When NiBa₂ in P4₂/mnm is calculated with DFT (r2SCAN), the plasma frequency is 2.01 eV, the rms Fermi velocity is 4.10 ×10⁵ m/s, the resistivity times mean free path is 51.1 ×10⁻¹⁶ Ω m², the lowest plasma frequency is 1.94 eV, the highest plasma frequency is 2.05 eV and the resistivity times mean free path along best axis is 49.1 ×10⁻¹⁶ Ω m².
When CuBi₂F₁₂ in P1̄ is calculated with r²SCAN+rVV10, the volume is 13.2 Å³/atom.
We ran DFT (PBEsol) on ordered In₀.₇₅Ga₀.₂₅P in P4̄m2 (remark: without LO-TO splitting) and found that its highest zone-center phonon is 342 cm-1.
When Au₂LaCaSb₂ in P6₃/mmc is calculated with r²SCAN+rVV10 (remark: metallic, and in good metals electrons carry most of the heat), the bulk over shear modulus is 2.13, the longitudinal sound speed is 3.54 km/s, the transverse sound speed is 1.90 km/s, the mean sound speed is 2.12 km/s, the Debye temperature is 213 K and the minimum lattice thermal conductivity is 0.46 W/(m K).
We ran DFT (r2SCAN) on La4P3O4 in Amm2 and found that its absorption of a small sphere in water (400 to 700 nm) is 3.3 μm²/μm³ and its absorption of a small sphere in water (700 to 1350 nm) is 2.5 μm²/μm³.
We ran DFT (r2SCAN) on In₂Nb₃ScC₂ in P3m1 and found that its field gradient Vzz (Sc) is 1.87 ×10²¹ V/m², its field gradient's asymmetry (Sc) is 0.00, its quadrupole coupling size (Sc) is 9.95 MHz and its highest NQR line (Sc) is 2.13 MHz.
When SnTi₄Se₈ in R3̄m is calculated with DFT (r2SCAN), the shear modulus is 27.0 GPa, the Young's modulus is 65.5 GPa, the Poisson ratio is 0.21, the density is 4.91 g/cm³, the hydrostatic bulk modulus is 35.4 GPa and the universal anisotropy index is 1.3.
We ran DFT (r2SCAN) on NiCaSr₃ in Pm3̄m and found that its mean Bader charge (Sr) is 1.03 e, its mean Bader charge (Ca) is -0.86 e and its mean Bader charge (Ni) is -2.23 e.
When TlPd₅Sb in P4/mmm is calculated with BEEF-vdW, the volume is 18.6 Å³/atom.
We ran r²SCAN+rVV10 with HSE06 band edges on 1L-MgAl₂S₄/1L-Mo₀.₅W₀.₅S₂ and found that its electron barrier from the lower sheet into the upper is 1.059 eV.
We ran rVV10 on a neutral vacancy on the iodine sublattice (VI) in CdCa₂I₆ in P3̄1m (27 atoms per supercell, pure elements as reference) and found that its formation energy is 3.19 eV.
We ran r²SCAN+rVV10 on Al₂CaTe₄ in P4/nbm (at 600 kelvin) and found that its frequency below which heat is carried (50%) is 38 cm-1 and its frequency below which heat is carried (90%) is 298 cm-1.
When CuNi₂Ca in R3m is calculated with DFT (r2SCAN), the resistivity times mean free path along worst axis is 29.6 ×10⁻¹⁶ Ω m² and the spin polarisation of current is 40 %.
When ZnPt₁₂Sb₃ in P4/mmm is calculated with DFT (r2SCAN), the field gradient Vzz (Zn) is 0.31 ×10²¹ V/m², the field gradient's asymmetry (Zn) is 0.00, the quadrupole coupling size (Zn) is 0.918 MHz and the highest NQR line (Zn) is 0.275 MHz.
When Sn₂MnSbO₈ in Cmmm is calculated with r²SCAN+U, the hole mass (along b) is 3.0 m_e, the hole mass (along c) is 3.0 m_e and the hole mass (along a) is 13 m_e.
When Zn₅RuTi₆ in Cmmm is calculated with DFT (r2SCAN), the shear modulus is 65.1 GPa, the Young's modulus is 169 GPa, the Poisson ratio is 0.30, the density is 6.57 g/cm³, the hydrostatic bulk modulus is 139 GPa and the universal anisotropy index is 1.9.